Simulation summary

| compound | space group | theory | remark | result |
|---|---|---|---|---|
| W3Mo3Co7 | R3m | PBEsol | - | conventional cell volume (hexagonal axes, 39 atoms) 481.2 Å³ |
| FePt8 | I4/mmm | MEAM (force field) | - | conventional cell volume 264.4 Å³; number of formula units Z 2; volume per atom 14.69 Å³ |
| Pb3SnTe3S | Cm | PET-MAD-S 1.6 (machine-learned potential) | - | conventional cell volume (32 atoms) 1053 Å³; volume per atom 32.91 Å³ |
| Ta2I2F11 | C2 | r²SCAN+D3(BJ) | doubtful | conventional cell volume (Z = 2) 525.4 Å³ |
| Ca2CoRu3Ge4 | P-4m2 | r²SCAN | - | conventional cell volume 175.8 Å³; number of atoms in the cell 10; volume per atom 17.58 Å³ |
| AuGe7V16O48 | P1 | r²SCAN+U | - | conventional cell volume (72 atoms) 740.9 Å³; volume per atom 10.29 Å³ |
| HfSSe | P3m1 | rVV10 | - | conventional cell volume 72.72 Å³; number of atoms in the cell 3; volume per atom 24.24 Å³ |
| InF3 | R-3c | optB88-vdW | - | conventional cell volume (hexagonal axes) 347.3 Å³; number of atoms in the cell 24 |
| AgAuIn4 | Pmma | r²SCAN | - | conventional cell volume 276.5 Å³; number of atoms in the cell 12 |
| ZrTa2AlC2 | P63/mmc | PET-OMAD-S (machine-learned potential) | - | conventional cell volume 164.9 Å³; number of formula units Z 2 |
| ThAl3 | Pm-3m | r²SCAN | - | conventional cell volume (Z = 1) 86.28 Å³ |
| LiScNiSi | F-43m | PBEsol | - | conventional cell volume (16 atoms) 207.2 Å³ |
| Sc3Zr2In3 | Immm | r²SCAN | - | conventional cell volume (Z = 2) 360.8 Å³ |
| CsMoI4 | C2/m | r²SCAN+rVV10 | - | conventional cell volume (36 atoms) 1538 Å³; volume per atom 42.72 Å³ |
| Pb4HgS5 | I4 | LDA | doubtful | conventional cell volume 486.0 Å³; number of formula units Z 2 |
| Tl4BrCl3 | Pm-3m | PW91 | - | conventional cell volume (8 atoms) 277.1 Å³ |